half-Heusler ZrNiSn, H at an interstitial site by HSE06 => (+1/0) thermodynamic transition level above the valence band edge 0.57 eV, (+1/0) thermodynamic transition level below the conduction band edge 0.01 eV
low quartz (SiO2), Ga-on-Si substitution next to a C-on-O substitution by HSE06 (remark: C_O–Ga_Si(+1) has rearranged away from the named sites; C_O–Ga_Si can rearrange into a lower defect) => (+1/0) thermodynamic transition level above the valence band edge 3.98 eV, (+1/0) thermodynamic transition level below the conduction band edge 3.81 eV
tetragonal CuHg2AlSe4 (space group I-4, no. 82), Al-on-Cu antisite defect by r2SCAN+rVV10 with HSE06 band edges (remark: further charges may be stable) => (+2/+1) thermodynamic transition level above the valence band edge 0.86 eV, (+2/+1) thermodynamic transition level below the conduction band edge 0.01 eV, (+1/0) thermodynamic transition level above the valence band edge 0.87 eV, (+1/0) thermodynamic transition level below the conduction band edge 0.00 eV
Cs3Tb2DyS6 (space group C2/m), Zr on Tb's site by r2SCAN+rVV10 with HSE06 band edges (remark: further charges may be stable; 4f levels left out) => (+1/0) thermodynamic transition level above the valence band edge 2.50 eV, (+1/0) thermodynamic transition level below the conduction band edge 0.49 eV
amorphous Al2O3, B on Al's site, mean over sites by HSE06 (remark: this method failed its lab check; a learned potential made the glass; the carrier often lies away from the defect) => (+1/0) thermodynamic transition level above the valence band edge 0.61 eV, (+1/0) thermodynamic transition level below the conduction band edge 4.86 eV
rhombohedral CdGa4Sb4Se (space group R3m, no. 160), N-on-Se substitution by HSE06 => (0/-1) thermodynamic transition level above the valence band edge 0.03 eV, (0/-1) thermodynamic transition level below the conduction band edge 0.77 eV
rhombohedral Sr7Zr(BO3)6 (space group R-3, no. 148), N-on-O substitution, 18f lattice site located at 0.04, 0.16, 0.38 by HSE06 => (+1/0) thermodynamic transition level above the valence band edge 0.73 eV, (+1/0) thermodynamic transition level below the conduction band edge 5.13 eV, (0/-1) thermodynamic transition level above the valence band edge 2.20 eV, (0/-1) thermodynamic transition level below the conduction band edge 3.66 eV
cubic Zn8Se7S (space group F-43m, no. 216), S-on-Zn antisite defect, 16e (0.62, 0.62, 0.62) by HSE06 (remark: further charges may be stable) => (+1/0) thermodynamic transition level above the valence band edge 0.33 eV, (+1/0) thermodynamic transition level below the conduction band edge 2.13 eV, (0/-2) thermodynamic transition level above the valence band edge 1.59 eV, (0/-2) thermodynamic transition level below the conduction band edge 0.87 eV
tetragonal Zn2GeSiN4 (space group I-4, no. 82), C-on-N substitution by HSE06 => (0/-1) thermodynamic transition level above the valence band edge 1.66 eV, (0/-1) thermodynamic transition level below the conduction band edge 2.34 eV
rhombohedral Li8TaNb7O24 (space group R3, no. 146), Li-on-Ta antisite defect by HSE06 => (+1/0) thermodynamic transition level above the valence band edge 1.67 eV, (+1/0) thermodynamic transition level below the conduction band edge 3.45 eV, (0/-1) thermodynamic transition level above the valence band edge 1.88 eV, (0/-1) thermodynamic transition level below the conduction band edge 3.25 eV
monoclinic ZrO2 (space group P21/c), Sc on Zr's site next to Si on Zr's site by PBE0 (remark: the host may rearrange around Sc_Zr–Si_Zr(+1)) => (+1/0) thermodynamic transition level above the valence band edge 0.89 eV
ZrS2 (space group R-3m), Cl on S's site, site 6c at 0 0 0.21 by r2SCAN+rVV10 with HSE06 band edges => (+1/0) thermodynamic transition level above the valence band edge 1.62 eV, (+1/0) thermodynamic transition level below the conduction band edge 0.02 eV
orthorhombic ZnSeO3 (space group Pnma, no. 62), native Zn interstitial by r2SCAN with HSE06 band edges (remark: further charges may be stable) => (+2/+1) thermodynamic transition level above the valence band edge 2.73 eV, (+2/+1) thermodynamic transition level below the conduction band edge 2.45 eV, (+1/0) thermodynamic transition level above the valence band edge 3.26 eV, (+1/0) thermodynamic transition level below the conduction band edge 1.92 eV
triclinic SrWON2 (space group P1, no. 1), F-on-O substitution, site at 0.49 0.0 0.04, multiplicity 1, Wyckoff letter a by HSE06 (remark: further charges may be stable) => (+1/-1) thermodynamic transition level above the valence band edge 1.35 eV, (+1/-1) thermodynamic transition level below the conduction band edge 0.05 eV
tetragonal MgHg4Se5 (space group I-4m2, no. 119), Se vacancy, 2c (0, 0.5, 0.25) by HSE06 => (+2/+1) thermodynamic transition level above the valence band edge 0.42 eV, (+2/+1) thermodynamic transition level below the conduction band edge 0.00 eV, (+1/0) thermodynamic transition level above the valence band edge 0.42 eV, (+1/0) thermodynamic transition level below the conduction band edge 0.00 eV
Mg3SeS2 (space group Immm), Se vacancy by DD-RSH-CAM (remark: further charges may be stable) => (+2/+1) thermodynamic transition level above the valence band edge 2.25 eV, (+2/+1) thermodynamic transition level below the conduction band edge 1.52 eV, (+1/0) thermodynamic transition level above the valence band edge 2.65 eV, (+1/0) thermodynamic transition level below the conduction band edge 1.13 eV
double perovskite Sr2ZnMoO6 (space group I4/m, no. 87), Zn-on-Sr antisite defect by r2SCAN with HSE06 band edges => (+3/+2) thermodynamic transition level above the valence band edge 0.96 eV, (+3/+2) thermodynamic transition level below the conduction band edge 2.69 eV, (+2/0) thermodynamic transition level above the valence band edge 1.13 eV, (+2/0) thermodynamic transition level below the conduction band edge 2.51 eV
cubic Sc2O3 (space group Ia-3), F on O's site next to Mg on Sc's site by PBE0 (remark: a level of F_O–Mg_Sc(-2) may be missing) => (0/-2) thermodynamic transition level above the valence band edge 6.00 eV
monoclinic Ca4LaO(BO3)3 (space group Cm, no. 8), N-on-O substitution, 4b site (0.32, 0.27, 0.95) by HSE06 => (+1/0) thermodynamic transition level above the valence band edge 0.87 eV, (+1/0) thermodynamic transition level below the conduction band edge 5.19 eV, (0/-1) thermodynamic transition level above the valence band edge 2.56 eV, (0/-1) thermodynamic transition level below the conduction band edge 3.50 eV
Tm4O4(BO3)Cl (space group P21/c), F on O's site, site 4e at 0.08 0.62 0.59 by HSE06 (remark: 4f levels left out) => (+1/0) thermodynamic transition level above the valence band edge 5.61 eV, (+1/0) thermodynamic transition level below the conduction band edge 0.92 eV, (0/-1) thermodynamic transition level above the valence band edge 5.74 eV, (0/-1) thermodynamic transition level below the conduction band edge 0.79 eV
triclinic K2Au2SnS4 (space group P-1, no. 2), Mn-on-Sn substitution by r2SCAN+rVV10 with HSE06 band edges => (+1/0) thermodynamic transition level above the valence band edge 0.61 eV, (+1/0) thermodynamic transition level below the conduction band edge 2.06 eV, (0/-1) thermodynamic transition level above the valence band edge 1.20 eV, (0/-1) thermodynamic transition level below the conduction band edge 1.47 eV, (-1/-2) thermodynamic transition level above the valence band edge 2.04 eV, (-1/-2) thermodynamic transition level below the conduction band edge 0.63 eV
SrMg3TiN4 (space group I41/a), C on N's site, site 16f at 0.08 0.08 0.69 by HSE06 => (+1/0) thermodynamic transition level above the valence band edge 0.64 eV, (+1/0) thermodynamic transition level below the conduction band edge 2.96 eV, (0/-1) thermodynamic transition level above the valence band edge 1.37 eV, (0/-1) thermodynamic transition level below the conduction band edge 2.23 eV
amorphous O-La-Al (20 at.% La and 20 at.% Al, balance O), As-on-Al substitution, avg. over sites by HSE06 (remark: this method failed its lab check; a learned potential made the glass) => (+2/0) thermodynamic transition level above the valence band edge 2.28 eV, (+2/0) thermodynamic transition level below the conduction band edge 2.98 eV
orthorhombic Ca5Ga6O14 (space group Cmc2_1, no. 36), Ga vacancy, 8b site (0.24, 0.1, 0.27) by r2SCAN with HSE06 band edges => (0/-1) thermodynamic transition level above the valence band edge 1.77 eV, (0/-1) thermodynamic transition level below the conduction band edge 3.13 eV, (-1/-2) thermodynamic transition level above the valence band edge 2.38 eV, (-1/-2) thermodynamic transition level below the conduction band edge 2.53 eV, (-2/-3) thermodynamic transition level above the valence band edge 2.42 eV, (-2/-3) thermodynamic transition level below the conduction band edge 2.49 eV